1. Ti7CoCu8 (Pmm2), -3% uniaxial strain along [001]: DFT (r2SCAN) lattice constant a 3.131 Å, lattice constant b 12.35 Å, lattice constant c 5.646 Å, density 6.867 g/cm³, mean distance to the nearest neighbour 2.527 Å, shortest distance from Co to its first shell of neighbours 2.450 Å